Computed values

Task: estimate the SevenNet-0 (machine-learned potential) result for TaNbC₂ (space group P6̄m2).
Answer: conventional cell volume 53.12 Å³ and number of atoms in the cell 4